Computed values

Compound; Symmetry; System; Functional; Remark; Result; experiment
tetragonal MgLa2Zn3Al4; P-4m2; neutral point defect V(Zn) (4-fold site), 30-atom supercell, referenced to the pure elements; r²SCAN+D3(BJ); doubtful: it includes the strain energy of another functional's geometry; formation energy 2.42 eV; -
ScCo/3C-SiC(110) interface; -; -; r²SCAN with HSE06 band edges; this method failed its lab check; "electron barrier 0.34 eV; hole barrier 1.88 eV"; -
tetragonal ZrNb; P4/nmm; -; r²SCAN; -; "elastic constant (C11) 197 GPa; elastic constant (C12) 75.5 GPa; elastic constant (C13) 87.0 GPa; elastic constant (C33) 161 GPa; elastic constant (C44) 12.0 GPa; elastic constant (C66) 29.6 GPa"; -
monoclinic Cu2Al2Te3S(001); C2; -; r²SCAN; -; surface energy 0.43 J/m²; -
Ba6BiSe2At3; C2/m; -; r²SCAN+rVV10; -; "electrons per atom (filled shells, Ba 5p) 5.9; band centre from the Fermi level (filled shells, Ba 5p) -15.01 eV; electrons per atom (filled shells, Bi 6s) 1.8; band centre from the Fermi level (filled shells, Bi 6s) -10.61 eV; electrons per atom (filled shells, Bi 6p) 5.0; band centre from the Fermi level (filled shells, Bi 6p) -2.11 eV"; -
cubic PbZr3O4F6; Fm-3m; temp. 600 K; r²SCAN; -; "frequency below which heat is carried in 100 nm grains (50%) 114 cm-1; frequency below which heat is carried in 100 nm grains (90%) 300 cm-1"; -
YPS4; I41/acd; As on S's site, site 32g at 0.09 0.11 0.0; r²SCAN with HSE06 band edges; further charges may be stable; "transition level above valence band (+3/+1) 0.29 eV; transition level below conduction band (+3/+1) 2.91 eV; transition level above valence band (+1/-1) 1.66 eV; transition level below conduction band (+1/-1) 1.55 eV"; -
ZrO2 with a crystalline Zr3VN4 metal gate, interfacial oxygen 2 nm⁻²; -; -; r²SCAN with HSE06 band edges; "a learned potential made the glass; doubtful"; hole barrier 4.001 eV; -
orthorhombic Zr3NiN; Cmcm; -; r²SCAN; -; "nearest neighbours (Zr–N) 2.27 Å; nearest neighbours (Zr–Ni) 2.65 Å"; -
SrCa2LaPt; P4/mmm; -; r²SCAN; -; formation energy -0.51 eV per atom; -
corundum-type In2O3; R-3c; -; HSE06; -; computed least direct gap 2.80 eV; In2O3 (bixbyite, Ia-3): band gap 2.9 eV (direct)
Sr2Pb7O16; R-3; -; r²SCAN shifted to the HSE06 gap; -; "computed onset above band gap 0.52 eV; onset of direct absorption at 10 per μm 2.47 eV; direct absorption at 589 nm 7.1 per μm; efficiency of an ideal solar cell 0.5 μm thick by direct absorption 16.0 %"; -
monoclinic Cu2MgSiSeS3; Cm; conduction electrons; HSE06 + spin-orbit coupling; -; "highest power factor over relaxation time (with a coefficient of at least 100 microvolt per K, 300 K) 2.0 ×10¹⁰ W/(m K² s); highest power factor over relaxation time (with a coefficient of at least 100 microvolt per K, 600 K) 27 ×10¹⁰ W/(m K² s)"; -
tetragonal In2SiO; I-42d; -; SevenNet-l3i5 (machine-learned potential); -; volume 22.8 Å³ per atom; -
monoclinic CaGeS2; P21/m; -; r²SCAN+rVV10; -; "field gradient Vzz (Ca) 0.85 ×10²¹ V/m²; field gradient's asymmetry (Ca) 0.93; quadrupole coupling size (Ca) 0.836 MHz; highest NQR line (Ca) 0.163 MHz; field gradient Vzz (Ge) 7.39 ×10²¹ V/m²; field gradient's asymmetry (Ge) 0.35"; -
cubic Ag3(SO4)F; P-43m; -; r²SCAN; -; isochoric specific heat at 298 K 0.398 J/(g K); -
CsFe4As2; R-3m; -; r²SCAN; -; "shear modulus 33 GPa; Young's modulus 83 GPa"; -
LiGeNbO5; Pnma; -; r²SCAN; -; electron effective mass 2.80 electron masses; -
skutterudite IrP3; Im-3; -; HSE06 + spin-orbit coupling; -; "undoped conductivity over relaxation time (600 K) 0.0045 ×10¹⁸ per Ω m s; undoped conductivity over relaxation time (900 K) 0.097 ×10¹⁸ per Ω m s"; -
trigonal Ti3VAl2N2; P3m1; -; PET-MAD-S 1.6 (machine-learned potential); -; formation energy -1.20 eV per atom; -
Ba2AsF7; C2/c; -; r²SCAN; -; "electrons per atom (filled shells, Ba 5p) 5.9; band centre from the valence band top (filled shells, Ba 5p) -9.67 eV; electrons per atom (filled shells, As 4s) 1.6; band centre from the valence band top (filled shells, As 4s) -6.52 eV; electrons per atom (filled shells, As 4p) 1.3; band centre from the valence band top (filled shells, As 4p) -4.33 eV"; -
Mo2N(101) on LiNbO2(0001); -; -; r²SCAN+rVV10; this method failed a lab check: work of separation; work of separation 1.55 J/m²; -
hexagonal Au2Bi3; P63/mmc; neutral point defect V(Bi) (6-fold site), 30-atom simulation cell, Au-rich chemical potentials; r²SCAN+SOC; doubtful: it includes the strain energy of another functional's geometry; formation energy 0.69 eV; -
monoclinic La3NiIr; C2/m; -; r²SCAN; -; "absorption of a small sphere in water (400 to 700 nm) 17 μm²/μm³; absorption of a small sphere in water (700 to 1350 nm) 6.3 μm²/μm³"; -